{"compound": "BeZnBr4", "space_group": "No. 23", "method": "HSE06+D3", "ρ [g/cm^3]": 3.572, "average distance from each atom to its closest neighbor [angstrom]": 2.236, "a-axis lattice constant [angstrom]": 5.718, "lattice parameter b [angstrom]": 5.993, "unit cell dimension c [angstrom]": 10.69, "average nearest-neighbor distance around Br (CN = 2) [angstrom]": 2.311}
{"compound": "amorphous Al67Hf33 oxide", "method": "r2SCAN+rVV10", "remark": "a learned potential made the glass", "mass density [g/cm^3]": 5.68}
{"compound": "LaOI", "space_group": "P4/nmm", "method": "rev-vdW-DF2", "ρ [g/cm^3]": 5.95, "energy relative to competing phases [meV per atom]": -170}
{"compound": "MnFe3Pd4", "space_group": "P4mm", "method": "r2SCAN", "ρ [g/cm^3]": 9.62, "energy relative to competing phases [meV per atom]": 85, "atomization energy per atom [eV atom⁻¹]": 4.35, "density of states at the Fermi level [per eV per atom]": 0.27}
{"compound": "Li2MnF4", "space_group": "P4122", "method": "r2SCAN+U", "ρ [g/cm^3]": 3.16, "energy relative to competing phases [meV per atom]": 34}
{"compound": "CsNiAl2Si", "space_group": "No. 129", "method": "r2SCAN+rVV10", "ρ [g/cm^3]": 4.30, "energy relative to competing phases [meV per atom]": 111, "atomization energy per atom [eV atom⁻¹]": 3.88, "density of states at the Fermi level [per eV per atom]": 0.21}
{"compound": "amorphous Si0.52Al0.36B0.12O1.76", "method": "r2SCAN+rVV10", "remark": "a learned potential made the glass", "mass density [g/cm^3]": 2.351, "Young's modulus [GPa]": 75.040, "mean coordination of the cations": 3.986, "mean bond distance [angstrom]": 1.661, "ΔE_form [eV atom⁻¹]": -2.953}
{"compound": "La2AuGe3", "space_group": "Imm2", "method": "r2SCAN", "ρ [g/cm^3]": 8.02}